compound & symmetry & system & theory & elastic shear modulus [GPa] & Young modulus [GPa] & expt. \\
\hline
PdNiSi & P4/nmm & no spin & r²SCAN & 76 & 204 & - \\
CoNbF6 & P-1 & - & r2SCAN+U & 19.5 & 44 & - \\
Pt$_2$ScGe & Cmcm & - & r²SCAN & 62 & 166 & - \\
B3P3N8 & Pm & - & r²SCAN & 169 & 415 & - \\
MoCsO$_2$F$_3$ & Imma & - & r²SCAN & 9 & 25 & - \\
Ga$_3$Mn$_2$Sc & P4/mmm & - & r²SCAN & 55 & 136 & - \\
AlYb$_2$Si$_2$ & Immm & - & r²SCAN & 55.8 & 134 & - \\
TaTlSe$_3$ & Pnma & - & r2SCAN+rVV10 & 17 & 44 & - \\
uranous-uranic oxide & Cmmm & - & r2SCAN+U & 64 & 173 & U3O8 (Amm2): Young's modulus = 172.2 GPa (293 K) \\
B20 nickel monosilicide & - & - & r²SCAN & 46 & 128 & NiSi (Pnma): Young's modulus = 132 GPa (average for polycrystalline thin film) \\
hexagonal V$_4$WGaC$_4$ & P$\bar{6}$m2, hexagonal & - & r²SCAN & 179 & 437 & - \\
Ir$_2$RhBa$_2$B$_2$ & C2/m & - & r²SCAN & 54 & 142 & - \\
Tl$_{10}$Na$_2$O$_5$Cl$_2$ & P2/m & - & r2SCAN+rVV10 & 12 & 31 & - \\
Zn$_4$Pt$_2$Ir$_3$Mg & P4/mmm & - & r²SCAN & 84 & 220 & - \\
Hg$_2$GdNaO$_4$ & C2/c & - & r²SCAN & 17 & 46 & - \\
TlHgSi$_7$As & R3m & - & r2SCAN+rVV10 & 19 & 49 & - \\